We ran r²SCAN on Hf2MoO12P2 [Pbcn, #60] and found that its mean electron effective mass is 3.70 m_e. When Ba2CaH6O16P4 [P2_1/c, #14] is calculated with r²SCAN, the mean electron effective mass is 0.50 m_e. We ran r²SCAN on F6HfIn [Fm-3m, #225] and found that its mean electron effective mass is 3.40 m_e. We ran r2SCAN+rVV10 on C13H11N [P2_1, #4] and found that its mean electron effective mass is 2.80 m_e. When quadruple perovskite Cu3O12SrTi4 is calculated with r²SCAN, the mean electron effective mass is 2.00 m_e. When Ga2GeMgN4 [I-42m, #121] is calculated with r²SCAN, the mean electron effective mass is 0.22 m_e. When Au2ClI5Na4 [C2/m, #12] is calculated with AM05, the mean electron effective mass is 0.26 m_e. When CsO8S2Ti [P-1, #2] is calculated with r2SCAN+U, the mean electron effective mass is 10.00 m_e. When C3Ge2 [C2/m, #12] (lattice parameters set to Si2C3 values) is calculated with GFN1-xTB (tight binding), the mean electron effective mass is 0.41 m_e. When orthorhombic SeSn [Pnma, #62] (+2.25% shear deformation between [010] and [001]) is calculated with OFR2, the mean electron effective mass is 0.22 m_e. When C6H11NO3S [C2, #5] is calculated with r2SCAN+rVV10, the mean electron effective mass is 2.70 m_e. We ran r²SCAN on Na2UO4 [Pccn] and found that its mean electron effective mass is 29.00 m_e. When demicheleite-(I) (BiIS) [Pnma, #62] is calculated with rev-vdW-DF2, the mean electron effective mass is 0.33 m_e. We ran r2SCAN+U on MgCoFe4O8 [R3m] and found that its mean electron effective mass is 2.60 m_e. We ran r2SCAN+rVV10 on Cs3OCl [Pnma] and found that its mean electron effective mass is 0.39 m_e. We ran r2SCAN+rVV10 on C8H14O10 [P2_1/c, #14] and found that its mean electron effective mass is 10.00 m_e. When orthorhombic HfO3Pb [Pbam, #55] is calculated with r²SCAN, the mean electron effective mass is 0.37 m_e. We ran r2SCAN+rVV10 on S2TeZr [P2_1/m, #11] and found that its mean electron effective mass is 0.20 m_e. When HLaO [P4/nmm, #129] is calculated with r²SCAN, the mean electron effective mass is 0.69 m_e. We ran mBEEF on F4Ge [C2/c, #15] and found that its mean electron effective mass is 0.76 m_e. When AgBaP3Si2 [P2_1/m, #11] is calculated with r²SCAN, the mean electron effective mass is 0.45 m_e. We ran r²SCAN on Hf2N2O [P2_1/c, #14] and found that its mean electron effective mass is 0.67 m_e. We ran r²SCAN on NaO8Se2Tl3 [P-3m1, #164] and found that its mean electron effective mass is 0.54 m_e. We ran mBEEF on Kr [Fm-3m, #225] and found that its mean electron effective mass is 0.54 m_e. When Kr (solid, Fm-3m) is measured, the electron mass is 0.5 m_e (from Wannier series of methyl iodide impurity, impurity absorption spectra).